formula; space group; functional; work of adhesion to Mg(0001) (r2SCAN+rVV10) [J m⁻²]; wetting ratio with the magnesium (0001) surface calculated using r2SCAN with the rVV10 van der Waals correction
CoBe3; I4/mmm; r²SCAN+rVV10; 2.79; 1.972